Task: estimate the r2SCAN meta-GGA result for IrHfPtO6 [P312].
Answer: unit cell volume 100.6 Å³, number of formula units Z 1 and volume per atom 11.18 Å³

Task: estimate the DFT (PBEsol) result for Sn2Pb2TeSSe2 [P4/mmm].
Answer: unit cell volume (24 atoms) 673.3 Å³ and volume per atom 28.05 Å³

Task: estimate the r2SCAN meta-GGA result for Hg2ReO5H [P-1].
Answer: unit-cell volume (18 atoms) 311.0 Å³

Q: What does r2SCAN meta-GGA give for Ir5Fe [P4/mmm]?
A: The unit cell volume (6 atoms) is 83.22 Å³.

Task: estimate the DFT (PBEsol) result for ZnMgO2 [Pm].
Answer: unit cell volume 189.3 Å³ and number of formula units Z 4

Q: What does r2SCAN meta-GGA give for GaInScO2 [R-3m]?
A: The cell volume (hexagonal axes, Z = 6) is 486.0 Å³.

Q: What does r2SCAN meta-GGA give for LiK3SiO4 [P21/c]?
A: The unit cell volume is 1094 Å³ and the number of formula units Z is 8.

Q: What does r2SCAN+U give for LiCrB2O6H [C2]?
A: The volume of the conventional unit cell is 332.2 Å³, the number of formula units Z is 4 and the volume per atom is 7.550 Å³.

Q: What does WC give for AuCuCs2Cl6 [I4/mmm]?
A: The cell volume (Z = 2) is 538.6 Å³ and the volume per atom is 26.93 Å³.

Task: estimate the r2SCAN meta-GGA result for Pd2LaSi [Pnma].
Answer: conventional cell volume (Z = 4) 308.6 Å³

Task: estimate the DFT (PBEsol) result for KBrCl6 [C2/m].
Answer: cell volume V (16 atoms) 480.3 Å³ and volume per atom 30.02 Å³

Task: estimate the r2SCAN+rVV10 result for PtAg3Cl8 [C222].
Answer: volume of the conventional unit cell (Z = 2) 575.3 Å³

Q: What does DFT (PBEsol) give for zeta-diiron nitride?
A: The conventional cell volume (Z = 4) is 107.0 Å³.

Task: estimate the DFT (PBEsol) result for Zn2HfGe [P4/mmm].
Answer: cell volume V (4 atoms) 63.19 Å³ and volume per atom 15.80 Å³

Task: estimate the PET-OMat-S (machine-learned potential) result for V2O5 [Pnma].
Answer: volume of the unit cell (Z = 4) 404.5 Å³

Q: What does HSE06 hybrid DFT give for GeSSe [I212121]?
A: The volume of the unit cell is 318.9 Å³, the number of formula units Z is 4 and the volume per atom is 26.58 Å³.

Q: What does r2SCAN+rVV10 give for diopside (calcium magnesium metasilicate) [C2/c]?
A: The unit cell volume is 434.8 Å³ and the number of atoms in the cell is 40.

Q: What does r2SCAN meta-GGA give for GaAlNa2Se4 [I-42m]?
A: The conventional cell volume is 370.2 Å³, the number of formula units Z is 2 and the volume per atom is 23.14 Å³.

Q: What does DFT (PBEsol) give for tantalum arsenide [Immm]?
A: The cell volume (Z = 4) is 137.2 Å³.

Q: What does PET-OMat-S (machine-learned potential) give for PdCoMn4Ta6 [I4/mmm]?
A: The unit cell volume is 355.4 Å³ and the number of formula units Z is 2.

Q: What does HSE06 hybrid DFT give for CuSiAsS [R3m]?
A: The unit cell volume (hexagonal axes, Z = 3) is 231.4 Å³.

Q: What does r2SCAN+rVV10 give for Np2LiK3S6 [C2/m]?
A: The unit-cell volume is 609.8 Å³ and the number of atoms in the cell is 24.

Q: What does SevenNet-0 (machine-learned potential) give for α-cadmium sulphate [Pmn21]?
A: The unit cell volume is 156.8 Å³ and the number of atoms in the cell is 12.

Q: What does r2SCAN meta-GGA give for Au4Pd2Ca3 [C2/m]?
A: The cell volume V (18 atoms) is 397.6 Å³.

Task: estimate the HSE12s+SOC result for TiW2NbC4 [Cmm2].
Answer: unit cell volume 169.1 Å³ and number of formula units Z 2

Task: estimate the r2SCAN+rVV10 result for Bi7Cs3Se12 [Cm].
Answer: cell volume 1451 Å³ and number of formula units Z 2

Q: What does DFT (PBEsol) give for Cu2ZrSc3 [P4/mmm]?
A: The unit cell volume (6 atoms) is 111.2 Å³.

Task: estimate the HSE06 hybrid DFT result for ZnGeTeO6 [P312].
Answer: cell volume 97.47 Å³ and number of atoms in the cell 9

Task: estimate the r2SCAN meta-GGA result for CaSrN [R3m].
Answer: volume of the conventional unit cell (hexagonal axes) 240.4 Å³ and number of formula units Z 3

Task: estimate the r2SCAN meta-GGA result for orthorhombic TiY2O5 [Pnma].
Answer: unit cell volume 428.5 Å³, number of atoms in the cell 32 and volume per atom 13.39 Å³

Task: estimate the DFT (PBEsol) result for CdNa6Br8 [Fm-3m].
Answer: unit-cell volume 1654 Å³, number of atoms in the cell 60 and volume per atom 27.56 Å³

Task: estimate the r2SCAN meta-GGA result for Be2Hg4Te5Se [Cm].
Answer: cell volume 703.8 Å³ and number of formula units Z 2